Tl2InGaTe4 (space group I-42m) by r2SCAN+rVV10 shifted to the HSE06 gap => theoretical absorption onset energy minus bandgap 0.54 eV, direct absorption edge (α = 10 μm⁻¹) 2.11 eV, direct absorption coefficient at 589 nm 9.8 per μm, maximum theoretical PV efficiency for a 0.5-micrometer-thick absorber (direct absorption only) 17.5 %
RbGe3As3 (space group Pnma) by r2SCAN+rVV10 shifted to the HSE06 gap => theoretical absorption onset energy minus bandgap 0.21 eV, direct absorption edge (α = 10 μm⁻¹) 2.26 eV, direct absorption coefficient at 589 nm 9.1 per μm, maximum theoretical PV efficiency for a 0.5-micrometer-thick absorber (direct absorption only) 27.5 %
HgCdSe2 (space group Pmn21) by r2SCAN+rVV10 shifted to the HSE06 gap => theoretical absorption onset energy minus bandgap 0.05 eV, direct absorption edge (α = 10 μm⁻¹) 2.18 eV, direct absorption coefficient at 589 nm 9.5 per μm, maximum theoretical PV efficiency for a 0.5-micrometer-thick absorber (direct absorption only) 20.3 %
RbAgYBr6 (space group C2) by r2SCAN+rVV10 shifted to the HSE06 gap => theoretical absorption onset energy minus bandgap 0.05 eV, direct absorption edge (α = 10 μm⁻¹) 1.29 eV, direct absorption coefficient at 589 nm 20 per μm, maximum theoretical PV efficiency for a 0.5-micrometer-thick absorber (direct absorption only) 23.4 %